According to derived from VASP (r²SCAN) and from harmonic phonons (PBEsol), tetragonal BaHoFe2O5 (P4/mmm, No. 123) has a PBEsol harmonic phonon heat capacity per unit volume at 298 K of 2.80 MJ/(m³·K).
According to derived from VASP (r²SCAN) and from harmonic phonons (PBEsol), orthorhombic TiTcB4 (Immm, No. 71) has a PBEsol harmonic phonon heat capacity per unit volume at 298 K of 3.09 MJ/(m³·K).